Simulation summary

Compound & Symmetry & Functional & Result \\
\hline
Mn2Cs3Br7 & I4/mmm & r²SCAN+rVV10 & elongation of the equilibrium shape 1; flatness of the equilibrium shape 1.83; share of the equilibrium shape on its main form of face 48 %; mean surface energy of the equilibrium shape 0.20 J/m²; formation energy of a 5 nm particle -1.619 eV per atom; sphericity of the equilibrium shape 0.838 \\
WTiN2 & Pnma & DFT (r2SCAN) & elongation of the equilibrium shape 1.1; flatness of the equilibrium shape 1.01; share of the equilibrium shape on its main form of face 34 %; mean surface energy of the equilibrium shape 1.81 J/m²; formation energy of a 5 nm particle -0.879 eV per atom; sphericity of the equilibrium shape 0.94 \\
Sc4Hf3Zr2C6N2HF & R-3m & DFT (r2SCAN) & elongation of the equilibrium shape 1; flatness of the equilibrium shape 32.12; share of the equilibrium shape on its main form of face 95 %; mean surface energy of the equilibrium shape 0.25 J/m²; sphericity of the equilibrium shape 0.22 \\
SnScO2 & R-3m & r²SCAN+rVV10 & elongation of the equilibrium shape 1; flatness of the equilibrium shape 1.24; share of the equilibrium shape on its main form of face 37 %; mean surface energy of the equilibrium shape 0.963 J/m²; formation energy of a 5 nm particle -2.582 eV per atom; sphericity of the equilibrium shape 0.92 \\